| Crystal | Space group | Method | Figure of merit zT at 600 K and optimal hole doping, with κ_l scaled from its 300 K value |
|---|---|---|---|
| half-Heusler ThPtSn | - | derived from AMSET without the carriers' screening of phonons (r2SCAN's bands fitted to HSE06's, with spin-orbit coupling), and from the phonons' Boltzmann equation (r2SCAN) | 2.101 |
| SrSn2O3 | Pnma | derived from AMSET without the carriers' screening of phonons (r2SCAN's bands fitted to HSE06's, with spin-orbit coupling), and from the phonons' Boltzmann equation (r2SCAN) | 0.118 |